Within EAM (force field), Al2AgPtTi2 (P-6m2) is found to have a unit cell volume of 102.6 Å³, a number of formula units Z of 1 and a volume per atom of 17.10 Å³.

Within BEEF-vdW, CuAg2Ca3 (Cmmm) is found to have a cell volume of 308.7 Å³, a number of formula units Z of 2 and a volume per atom of 25.72 Å³.

Ni2ScEr2 (P4/mbm) was studied in r²SCAN, where its unit cell volume (Z = 2) equals 198.6 Å³.

Within r2SCAN+rVV10, wurtzite-derived BeSiN2 is found to have a volume of the conventional unit cell (16 atoms) of 133.1 Å³.

Rb6H4IBr (C2/m) was studied in PET-OMat-S (machine-learned potential), where its unit cell volume (24 atoms) equals 827.8 Å³ and its volume per atom equals 34.49 Å³.

CaS2 (Pna21) was studied in OFR2, where its unit-cell volume equals 263.3 Å³ and its number of formula units Z equals 4.

Within r2SCAN+rVV10, C19H14FeNO3Re (P-1) is found to have a unit cell volume of 798.7 Å³ and a number of formula units Z of 2.

Within r²SCAN, Ta3HoO9 (P21/m) is found to have a unit cell volume of 319.0 Å³ and a number of atoms in the cell of 26.

MgPbSe2 (P4/mmm) was studied in PET-OMAD-S (machine-learned potential), where its unit cell volume (4 atoms) equals 100.0 Å³ and its volume per atom equals 25.01 Å³.

Al2ZnO4 spinel was studied in GGA-PBEsol, where its unit-cell volume equals 529.6 Å³ and its number of atoms in the cell equals 56.

FePd7 (Fm-3m) was studied in TM, where its conventional cell volume equals 462.8 Å³, its number of atoms in the cell equals 32 and its volume per atom equals 14.46 Å³.

Co6Hf4Mg3Li (Pm) was studied in GGA-PBEsol, where its unit cell volume equals 215.3 Å³, its number of formula units Z equals 1 and its volume per atom equals 15.38 Å³.

Sr2PdO3 (Immm) was studied in PET-OMat-S+D3(BJ) (machine-learned potential), where its unit-cell volume equals 180.7 Å³, its number of formula units Z equals 2 and its volume per atom equals 15.06 Å³.

Within HSE06, ZnMg3O4 (Pmmm) is found to have a unit cell volume (8 atoms) of 75.25 Å³.

Within HSE06, Pt is found to have a conventional cell volume (4 atoms) of 60.49 Å³.

half-Heusler PtScSb was studied in r²SCAN, where its conventional cell volume equals 256.2 Å³ and its number of formula units Z equals 4.